{"formula": "hexagonal Sb2Te", "sg": "P-3m1", "case": "V as a dilute alloying solute", "xc": "r2SCAN+rVV10", "remark": "it replaces Sb", "dissolution enthalpy under solute-saturated conditions [eV]": 0.07, "ΔV on adding the solute [Å³ per solute atom]": -14.9, "impurity moment μ_imp [μB]": 2.5}
{"formula": "MoTe2", "sg": "P21/m", "case": "dilute Mn solute", "xc": "r2SCAN+rVV10", "remark": "it replaces Mo", "dissolution enthalpy under solute-saturated conditions [eV]": 0.75, "ΔV on adding the solute [Å³ per solute atom]": 0.5, "impurity moment μ_imp [μB]": 2.9}
{"formula": "hexagonal MoP", "case": "Al as a dilute alloying solute", "xc": "DFT (r2SCAN)", "remark": "it replaces P", "dissolution enthalpy under solute-saturated conditions [eV]": 1.01, "ΔV on adding the solute [Å³ per solute atom]": 3.0}
{"formula": "Mn7Pd9", "sg": "I4/mmm", "case": "Cu as a dilute alloying solute", "xc": "DFT (r2SCAN)", "remark": "it replaces Pd", "dissolution enthalpy under solute-saturated conditions [eV]": -0.21, "ΔV on adding the solute [Å³ per solute atom]": -4.0}
{"formula": "C14 Laves phase Fe2Ta", "case": "Sn as a dilute alloying solute", "xc": "DFT (r2SCAN)", "remark": "it replaces Ta", "dissolution enthalpy under solute-saturated conditions [eV]": 0.12, "ΔV on adding the solute [Å³ per solute atom]": 1.2}
{"formula": "CW2", "sg": "P-31m", "case": "Te as a dilute alloying solute", "xc": "DFT (r2SCAN)", "remark": "it replaces W", "dissolution enthalpy under solute-saturated conditions [eV]": 5.41, "ΔV on adding the solute [Å³ per solute atom]": 9.3}
{"formula": "theta-TaN", "sg": "P-6m2", "case": "dilute V solute on Ta's site", "xc": "DFT (r2SCAN)", "dissolution enthalpy under solute-saturated conditions [eV]": 0.27, "ΔV on adding the solute [Å³ per solute atom]": -3.8}
{"formula": "CaInPd", "sg": "Pnma", "case": "Ni as a dilute alloying solute", "xc": "DFT (r2SCAN)", "remark": "it replaces Pd", "dissolution enthalpy under solute-saturated conditions [eV]": 0.15, "ΔV on adding the solute [Å³ per solute atom]": -4.9}
{"formula": "In3Te", "sg": "Imma", "case": "dilute Mn solute", "xc": "r2SCAN+rVV10", "remark": "it replaces In", "dissolution enthalpy under solute-saturated conditions [eV]": 0.56, "ΔV on adding the solute [Å³ per solute atom]": -9.6, "impurity moment μ_imp [μB]": 4.2}
{"formula": "Ca5Zn3", "sg": "I4/mcm", "case": "dilute Mn solute", "xc": "DFT (r2SCAN)", "remark": "it replaces Zn", "dissolution enthalpy under solute-saturated conditions [eV]": 0.58, "ΔV on adding the solute [Å³ per solute atom]": 8.1, "impurity moment μ_imp [μB]": -4.7}
{"formula": "O8Ru3Ti", "sg": "Immm", "case": "Co as a dilute alloying solute", "xc": "DFT (r2SCAN)", "remark": "it replaces Ti", "dissolution enthalpy under solute-saturated conditions [eV]": 0.22, "ΔV on adding the solute [Å³ per solute atom]": -5.1, "impurity moment μ_imp [μB]": 0.1}
{"formula": "NiAs-type RhTe", "case": "Si as a dilute alloying solute", "xc": "DFT (r2SCAN)", "remark": "it replaces Te", "dissolution enthalpy under solute-saturated conditions [eV]": 0.73, "ΔV on adding the solute [Å³ per solute atom]": -6.9}
{"formula": "DyGa3Ni2", "sg": "P6/mmm", "case": "W as a dilute alloying solute", "xc": "DFT (r2SCAN)", "remark": "it replaces Ga", "dissolution enthalpy under solute-saturated conditions [eV]": 1.31, "ΔV on adding the solute [Å³ per solute atom]": 3.6}
{"formula": "BaGe2Mg2", "sg": "I4/mmm", "case": "P as a dilute alloying solute", "xc": "DFT (r2SCAN)", "remark": "it replaces Ge", "dissolution enthalpy under solute-saturated conditions [eV]": 0.64, "ΔV on adding the solute [Å³ per solute atom]": 1.0}
{"formula": "Eu3InO", "sg": "Pm-3m", "case": "Si as a dilute alloying solute", "xc": "r2SCAN+rVV10", "remark": "it replaces In", "dissolution enthalpy under solute-saturated conditions [eV]": 0.14, "ΔV on adding the solute [Å³ per solute atom]": -10.4, "impurity moment μ_imp [μB]": -0.2}
{"formula": "Al8Cu4Er", "sg": "I4/mmm", "case": "Pd as a dilute alloying solute", "xc": "DFT (r2SCAN)", "remark": "it replaces Cu", "dissolution enthalpy under solute-saturated conditions [eV]": 0.01, "ΔV on adding the solute [Å³ per solute atom]": 3.6}
{"formula": "NbPd2", "sg": "Immm", "case": "dilute Mn solute", "xc": "DFT (r2SCAN)", "remark": "it replaces Nb", "dissolution enthalpy under solute-saturated conditions [eV]": 0.57, "ΔV on adding the solute [Å³ per solute atom]": -2.0, "impurity moment μ_imp [μB]": 4.0}
{"formula": "D03 AlCu3", "case": "P as a dilute alloying solute", "xc": "DFT (r2SCAN)", "remark": "it replaces Al", "dissolution enthalpy under solute-saturated conditions [eV]": 1.27, "ΔV on adding the solute [Å³ per solute atom]": -0.1}